* HoB4 (space group P4/mbm): r2SCAN E above hull 0.0 meV/atom, electronic DOS g(E_F) 0.10 per eV per atom, unenhanced Sommerfeld coefficient γ 1.15 mJ/(mol K²), crystal density 6.92 g cm⁻³; vs observed: density 6.84 g/cm³
* Ni₄Ca₃P₄ (space group Immm, no. 71): r2SCAN E above hull 10 meV/atom, cohesive energy 4.47 eV/atom, electronic DOS g(E_F) 0.56 per eV per atom, unenhanced Sommerfeld coefficient γ 14.4 mJ/(mol K²), crystal density 4.56 g cm⁻³